Rb2BaThS4 (P2/m) / r²SCAN / mean radius of the first coordination shell around the sulfur site: 2.841 Å
cubic ZrN(100) on hexagonal Re(0001) / r²SCAN+rVV10 / work of separation: 3.01 J/m^2 / minimum atom–atom distance between film and substrate: 2.17 Å / ΔΦ (ZrN relative to Re): -2.88 eV